Computed values

ordered Mg0.5Hg0.5S0.5Se0.25Te0.25 (space group Cm) was studied in MACE-MPA-0 (machine-learned potential), where its volume equals 28.7 Å³/atom. Nb6AlPb (space group Pm-3) was studied in r2SCAN, where its volume equals 18.3 Å³/atom. Within MS-PBEl, TiNbCr4 (space group F-43m) is found to have a volume of 13.4 Å³/atom. Ba2InMoO6 (space group R-3m) was studied in r2SCAN+U, where its volume equals 14.9 Å³/atom.